r²SCAN+rVV10 run on a-Sn0.55In0.39W0.06Ox (remark: a learned potential made the glass; this method failed its lab check; its conductivities tend to be low) finished: Allen-Feldman thermal conductivity (100 K) = 0.420 W/(m K), Allen-Feldman thermal conductivity (150 K) = 0.551 W/(m K), Allen-Feldman thermal conductivity (200 K) = 0.641 W/(m K), Allen-Feldman thermal conductivity (250 K) = 0.704 W/(m K), Allen-Feldman thermal conductivity (400 K) = 0.802 W/(m K), Allen-Feldman thermal conductivity (500 K) = 0.832 W/(m K)
r²SCAN+rVV10 run on amorphous In75Zn19Sn6 oxide (remark: a learned potential made the glass; this method failed its lab check; its conductivities tend to be low) finished: Allen-Feldman thermal conductivity (100 K) = 0.457 W/(m K), Allen-Feldman thermal conductivity (150 K) = 0.596 W/(m K), Allen-Feldman thermal conductivity (200 K) = 0.691 W/(m K), Allen-Feldman thermal conductivity (250 K) = 0.755 W/(m K), Allen-Feldman thermal conductivity (400 K) = 0.851 W/(m K), Allen-Feldman thermal conductivity (500 K) = 0.879 W/(m K)
r²SCAN+rVV10 run on a-CH (atomic ratio C:H = 91:9, density 2.639 g/cm³) (remark: a learned potential made the glass; this method failed its lab check; its conductivities tend to be low) finished: Allen-Feldman thermal conductivity (600 K) = 2.89 W/(m K)
r²SCAN+rVV10 run on a-B0.46Si0.31Zr0.23Ox (remark: a learned potential made the glass; this method failed its lab check; its conductivities tend to be low) finished: Allen-Feldman thermal conductivity (100 K) = 0.353 W/(m K), Allen-Feldman thermal conductivity (150 K) = 0.464 W/(m K), Allen-Feldman thermal conductivity (200 K) = 0.540 W/(m K), Allen-Feldman thermal conductivity (250 K) = 0.596 W/(m K), Allen-Feldman thermal conductivity (400 K) = 0.703 W/(m K), Allen-Feldman thermal conductivity (500 K) = 0.746 W/(m K)